DFT results

Mg2RhIn2 [I41/amd]; r2SCAN; energy above hull: 91 meV/atom; cohesive energy: 3.01 eV/atom; states at Fermi level: 0.42 per eV per atom; unenhanced Sommerfeld coefficient: 5.00 mJ/(mol K²); density: 6.00 g/cm³
Au5Zn [Cmmm]; r2SCAN; energy above hull: 10 meV/atom; cohesive energy: 3.19 eV/atom; states at Fermi level: 0.30 per eV per atom; unenhanced Sommerfeld coefficient: 4.20 mJ/(mol K²); density: 17.12 g/cm³; formation energy with spin-orbit coupling: -0.094 eV/atom
Sc4Bi2SbSe [P2/m]; r²SCAN+rVV10; energy above hull: 34 meV/atom; cohesive energy: 4.58 eV/atom; states at Fermi level: 0.32 per eV per atom; unenhanced Sommerfeld coefficient: 6.08 mJ/(mol K²); density: 6.72 g/cm³; formation energy with spin-orbit coupling: -1.145 eV/atom
Hf3InCN [P-3m1]; r2SCAN; energy above hull: 44 meV/atom; cohesive energy: 6.79 eV/atom; states at Fermi level: 0.30 per eV per atom; unenhanced Sommerfeld coefficient: 4.26 mJ/(mol K²); density: 12.12 g/cm³; formation energy with spin-orbit coupling: -1.143 eV/atom
Cs2S2O8 [P21/c]; r2SCAN; vibrational entropy (50 K): 67 J/(mol K); vibrational entropy (100 K): 143 J/(mol K); vibrational entropy (200 K): 245 J/(mol K); vibrational entropy (298 K): 320 J/(mol K); vibrational entropy (600 K): 485 J/(mol K); vibrational entropy (1000 K): 624 J/(mol K)
K3Cu2O4 [Cmcm]; r2SCAN; vibrational entropy (50 K): 20.7 J/(mol K); vibrational entropy (100 K): 72.0 J/(mol K); vibrational entropy (200 K): 164.7 J/(mol K); vibrational entropy (298 K): 234.9 J/(mol K); vibrational entropy (600 K): 377.1 J/(mol K); vibrational entropy (1000 K): 487.8 J/(mol K)
CaNbRh2 [P4/mmm]; r2SCAN; energy above hull: 0.0 meV/atom; cohesive energy: 5.30 eV/atom; states at Fermi level: 0.80 per eV per atom; unenhanced Sommerfeld coefficient: 7.56 mJ/(mol K²); density: 7.65 g/cm³
Ti4C3 [C2/m]; r2SCAN; energy above hull: 116 meV/atom; cohesive energy: 6.77 eV/atom; states at Fermi level: 0.37 per eV per atom; unenhanced Sommerfeld coefficient: 6.09 mJ/(mol K²); density: 4.68 g/cm³